[DFT-HSE06] Sr4SeTe2S (space group Cmmm, No. 65): calculated E_gap = 2.70 eV
[DFT-r2SCAN] CuGaSeS (space group Cc, No. 9): formation energy per atom = -0.64 eV atom⁻¹
[DFT-r2SCAN] β-Si3N4, H_i-Mg_Si complex: binding energy (energy released on pairing) for Mg_Si (q = -1) + H_i (q = +1) ⇌ (Mg_Si-H_i) (q = 0) = 1.19 eV, binding energy (energy released on pairing) for Mg_Si (q = -2) + H_i (q = +1) ⇌ (Mg_Si-H_i) (q = -1) = 1.86 eV, binding energy (energy released on pairing) for Mg_Si (q = -2) + H_i (q = -1) ⇌ (Mg_Si-H_i) (q = -3) = -0.78 eV
[DFT-HSE06] LaAu3(CN)6·3H2O (space group P63/mcm, No. 193): calculated minimum direct band gap = 2.34 eV, calculated band gap with SOC = 2.02 eV, calculated direct gap Eg,dir with spin-orbit coupling included = 2.02 eV
[DFT-r2SCAN] Mg3IrZn2 (space group P2/m, No. 10): elastic modulus c46 = 0.1 GPa
[r²SCAN + SOC] Co7Ge4 (space group P-6m2, No. 187): magnetic anisotropy energy density = 0.61 MJ/m³, magnetocrystalline energy = 0.13 meV per magnetic atom
[r²SCAN+rVV10] Ba6TlSb2I3 (space group C2/m): mean Bader charge on barium atoms = 1.32 e, mean Bader charge on thallium atoms = -1.60 e, mean Bader charge on antimony atoms = -1.86 e, mean Bader charge on iodine atoms = -0.86 e
[r²SCAN+U] Na3Ba2UO6 (space group C2/m): calculated E_gap = 2.43 eV
[r²SCAN+rVV10] C7H8O9PbS (space group P-1, No. 2): mean Bader charge on lead atoms = 1.56 e, mean Bader charge on hydrogen atoms = 0.50 e, mean Bader charge on carbon atoms = 0.39 e, mean Bader charge on oxygen atoms = -1.30 e, mean Bader charge on sulfur atoms = 3.36 e
[DFT-r2SCAN] Cu2AuSnSe4 (space group I-42m, No. 121): elastic modulus c11 = 79.4 GPa, elastic modulus c12 = 59.4 GPa, elastic modulus c13 = 58.7 GPa, elastic modulus c33 = 83.3 GPa, elastic modulus c44 = 23.4 GPa, elastic modulus c66 = 28.2 GPa
[DFT-r2SCAN] Ag5In2O6 (space group P-31m, No. 162): unscreened intraband plasma energy = 1.95 eV, minimum Drude plasma frequency over polarization directions = 1.79 eV, solar energy absorption of an opaque layer = 78 %, luminous transmittance of a 10 nm thick film = 70 %, width of the hyperbolic region = 0.00 eV, average interband dielectric loss factor ε″ over the 800–2500 nm band = 3.7
[r²SCAN+rVV10] (100) InTe surface (space group Fm-3m, No. 225), terminated by InTe over InTe: surface energy γ = 0.37 J m-2
[DFT-HSE06] HfZrMo2 (space group P4/mmm), on the lattice of HfTaMo2: calculated E_gap = 0.00 eV
[DFT-r2SCAN] BaFeN3 (space group C2/m, No. 12): formation energy per atom = -0.39 eV atom⁻¹
[DFT-r2SCAN] Hf4BiAsP2 (space group P-6m2, No. 187): mean Bader charge on hafnium atoms = 1.66 e, mean Bader charge on bismuth atoms = -1.17 e, mean Bader charge on arsenic atoms = -1.52 e, mean Bader charge on phosphorus atoms = -1.97 e
[DFT-HSE06] chalcopyrite AgAlS2 (space group I-42d), (101) surface, ending in S over Al, from the bulk band edges: surface ionization potential (IP) = 6.96 eV
[DFT-PBEsol] (101) Zr2Ta2Rh surface (space group I4/mmm, No. 139), 13.0 Å thick: E_vac − EF = 3.21 eV
[r²SCAN+rVV10 with HSE06 band edges] ScPd3 (110)/hexagonal Si3N4 (10-10) (remark: this method failed a lab check: a barrier's change between two metals on one substrate): n-type Schottky barrier = 3.55 eV, p-type Schottky barrier = 2.24 eV
[DFT-r2SCAN] BaRhGe3 (space group I4mm, No. 107): shear modulus = 42.5 GPa, modulus of elasticity = 109 GPa, Poisson's ratio σ = 0.29, crystallographic density Dx = 7.17 g/cc, hydrostatic bulk modulus = 85.3 GPa, universal elastic anisotropy (AU) = 0.01
[r²SCAN+rVV10] Zr6TeS17 (space group Pm): E_hull (compound itself excluded from the hull) = 53 meV atom⁻¹
[r²SCAN+U and HSE06] Mn2Pd3O8 (space group C2/m, No. 12): static εr = 12.0
[DFT-PBEsol] Zr6VSb2 (space group P-62m, No. 189): lowest optical-branch frequency at the BZ center (negative for an imaginary mode) = 89.84 cm⁻¹
[DFT-r2SCAN] NiAuGa (space group C2/m, No. 12): mean atomic volume = 14.5 A^3/atom
[DFT-r2SCAN] ScRuP (space group Pnma, No. 62): electric field gradient Vzz at Sc = -1.73 ×10²¹ V/m², asymmetry parameter η of the Sc EFG tensor = 0.34, Sc quadrupolar coupling constant CQ (absolute value) = 9.22 MHz, highest Sc NQR frequency = 1.95 MHz, electric field gradient Vzz at Ru = 5.87 ×10²¹ V/m², asymmetry parameter η of the Ru EFG tensor = 0.27
[r²SCAN+rVV10] PtIn2I8 (space group C2/m, No. 12): formation energy relative to the convex hull = 55 meV atom⁻¹, cohesive energy Ec = 2.54 eV atom⁻¹, crystallographic density Dx = 5.22 g/cc, formation energy per atom including spin-orbit coupling = -0.423 eV atom⁻¹
[DFT-r2SCAN] LiYbPd2Sn4 (space group Amm2): g(EF) = 0.43 per eV per atom
[DFT-r2SCAN] Y3WO6(BO3) (space group P63, No. 173): bulk modulus = 126 GPa
[DFT-r2SCAN] W3Rh (space group Pm-3m, No. 221), in the W3Ag lattice: ⟨dNN⟩ = 2.822 Å, mean distance d_avg of the 12 nearest atoms from the Rh site = 2.822 Å
[DFT-r2SCAN] CsPtSn2 (space group Cmcm, No. 63), 119Sn Mössbauer effect: Sn IS vs. CaSnO3 or SnO2 = 2.19 mm/s, Sn quadrupole splitting = 0.16 mm/s, electric field gradient Vzz at Sn = -1.83 ×10²¹ V/m², asymmetry parameter η of the Sn EFG tensor = 0.42
[r²SCAN+rVV10] Sr5Sn2As6 (space group Pbam, No. 55): pressure derivative of the band gap = 29.1 meV/GPa, calculated change in band gap per unit volumetric strain = -1.31 eV, calculated aV (lowest direct gap) = -1.35 eV, hydrostatic bulk modulus = 45.0 GPa
[r²SCAN+rVV10 with HSE06 band edges] Pm-3m NbIr3(111) on P-3m1 HfS2(0001) (remark: this method failed a lab check: a barrier's change between two metals on one substrate): n-type Schottky barrier = 0.241 eV, p-type Schottky barrier = 1.61 eV
[HSE06+D3] CuBe2GaTe4 (space group I-42m): mean atomic volume = 23.7 A^3/atom